crystal, symmetry, functional, remark, result
BaSrAuBi intermetallic, "P4/nmm, tetragonal", r²SCAN, -, magnetic moment 0.00 μB per formula unit
CdGa4As4S, "R3m, rhombohedral", r²SCAN, -, total magnetic moment per formula unit 0.00 μB
Y2FeGa6, Fm-3m, PBEsol+SOC, -, magnetic moment per formula unit 1.6 μB
technetium germanide (TcGe), "P213, cubic", r²SCAN, -, total spin moment 0.00 μB/formula unit
barium cobalt oxide (Ba2CoO3), "Immm, orthorhombic", LDA, other calculations of this phase find no net moment, total magnetic moment per formula unit 1.54 μB
vanadium palladium germanide (VPdGe), "P-62m, hexagonal", GGA-PBEsol, not the ground state, magnetic moment 1.10 μB per formula unit
Ni3AlO6, P-3m1, r2SCAN+U, the magnetic order is undecided, net moment 3.0 μB/formula unit
Ba6YCr(BO3)6, "R-3, rhombohedral", HSE, the magnetic order is undecided, magnetic moment 3.00 μB/formula unit
CoPt2Zn intermetallic, "P4/mmm, tetragonal", r²SCAN, -, net magnetic moment 0.00 μB/formula unit
TiCo3Ni5 intermetallic, "Imm2, orthorhombic", OFR2, another spin order may be lower, net magnetic moment 5.94 μB/formula unit
WRe6Ru intermetallic, "P-6m2, hexagonal", r²SCAN, -, total magnetic moment per formula unit 0.00 μB
radium bismuth niobium oxide (Ra2BiNbO6), "R-3, rhombohedral", r²SCAN, -, magnetic moment 0.00 μB per formula unit
UNSe, "P4/nmm, tetragonal", GGA-PBE, -, total magnetic moment 1.00 μB per formula unit
Zr2TlN, P63/mmc, r²SCAN, -, M_tot 0.00 μB per formula unit
silver gold telluride (AgAuTe), "P21/c, monoclinic", r²SCAN, -, magnetic moment 0.00 μB per formula unit
Sr3Co4Si4, I-43m, r²SCAN, -, M_tot 0.00 μB per formula unit